First-principles data

Formula & Space group & Method & Maximum acousto-optical figure of merit n⁶p²/(ρv³) for longitudinal sound waves [10⁻¹⁵ s³/kg] & max. Brillouin FOM (n⁷p²/ρv) [10⁻⁹ m² s/kg] & dn_avg/dP [10⁻³ per GPa] & max. stress optical coefficient (SOC) [per TPa] \\
\hline
α-Zn2V2O7 & C2/c & r2SCAN+D4 & 26.03 & 700.3 & 18.41 & 11.6 \\